DFT results

At the vdW-DF-cx level, monoclinic Se4 Ta3 Te2 in C2/m shows a ρ_calc of 9.08 g cm⁻³ and a DOS(E_F) of 0.28 per eV per atom.